Computed values

Crystal  Symmetry  Method  Remark  Result
Ca3Ir2  R-3  r2SCAN meta-GGA  the magnetic order is undecided  magnetic moment 0.48 μB/formula unit
PbTcI2Cl4  P-1  r2SCAN+rVV10  -  total magnetic moment per formula unit 0.00 μB
KCo3Ru4O12  Im-3  r2SCAN+U  -  net magnetic moment 0.00 μB per formula unit
MnTe  P4/nmm  r2SCAN+rVV10  -  net magnetic moment per formula unit 0.00 μB
Ge3 Nb10 V7  C2/m, No. 12  r2SCAN meta-GGA  -  net magnetic moment 0.00 μB per formula unit
Cr1 K4 Mo1 O8  P21/m, No. 11  r2SCAN meta-GGA  -  net magnetic moment per formula unit 0.00 μB
tantalum mononitride  P-62m, No. 189  r2SCAN meta-GGA  -  magnetic moment per formula unit 0.00 μB
potassium ruthenate(VI)  P-62m, No. 189  r2SCAN meta-GGA  -  total magnetic moment 0.00 μB per formula unit
K1 La1 S4  P4/nbm, No. 125  r2SCAN+rVV10  -  net magnetic moment per formula unit 0.00 μB
Fe3Sn  Fm-3m  DFT (PBEsol)  -  magnetic moment 6.12 μB per formula unit
MgZrN2  R-3m  r2SCAN+rVV10  -  net magnetic moment per formula unit 0.00 μB
C6 Hf1 Sn1  P63mc, No. 186  r2SCAN meta-GGA  -  total magnetic moment 0.00 μB/formula unit
Lu2O2ClF  P4/nmm  optB86b-vdW  -  total spin moment 0.00 μB per formula unit
Dy3Co6Ge5  Immm  r2SCAN meta-GGA  4f moments left out  net moment 0.00 μB per formula unit
La2 Mg1 Zn2  Cmmm, No. 65  r2SCAN meta-GGA  -  magnetic moment per formula unit 1.03 μB
Ba2 Fe1 O6 Os1  P-3m1, No. 164  r2SCAN meta-GGA  -  total spin moment 2.0 μB per formula unit
Ca1 Pb7  Fm-3m, No. 225  r2SCAN meta-GGA  -  net magnetic moment 0.00 μB per formula unit
Co3 Mo1  Pmmn, No. 59  r2SCAN meta-GGA  another spin order may be lower  net magnetic moment per formula unit 1.99 μB
Au3NbTe4  Fmm2  r2SCAN meta-GGA  -  total spin moment per formula unit 0.00 μB
Cu1 O6 Rb1 Ru2  P-1, No. 2  r2SCAN+rVV10  -  total spin moment per formula unit 0.00 μB
Ag3 O2 Zn1  P-3m1, No. 164  r2SCAN meta-GGA  the magnetic order is undecided  magnetic moment 0.22 μB per formula unit
GaNb4S8  F-43m  revPBE+D3  -  net magnetic moment 0.00 μB/formula unit
Ni1 Sn3  Cmce, No. 64  r2SCAN meta-GGA  -  total magnetic moment 0.00 μB per formula unit
Cs2 F6 Mg1 Mn1  Fm-3m, No. 225  r2SCAN+U  the magnetic order is undecided  net magnetic moment 0.00 μB/formula unit
KNiInF6  P-31c  r2SCAN+U  the magnetic order is undecided  net moment 2.00 μB per formula unit
Bi3 Ca2 La3  P63/mcm, No. 193  r2SCAN+rVV10  -  magnetic moment 1.72 μB per formula unit
Cl6 Cr1 Ti1 Tl1  C2/c, No. 15  r2SCAN+U+rVV10  -  total spin moment 5.00 μB per formula unit
Cu2 O5 Y2  Pna21, No. 33  r2SCAN+U  the magnetic order is undecided  magnetic moment 0.00 μB/formula unit
Li2 O2 V1  P-3m1, No. 164  r2SCAN+U  -  magnetic moment 0.00 μB per formula unit
Sr2AuH6  I4/mmm  DFT (PBEsol)  -  magnetic moment per formula unit 0.00 μB
Zn4(P2S6)3  C2/m  HSE06+D3  -  net magnetic moment 0.00 μB per formula unit
Rb2Pb2Te3  C2/c  r2SCAN+rVV10  -  total magnetic moment 0.00 μB/formula unit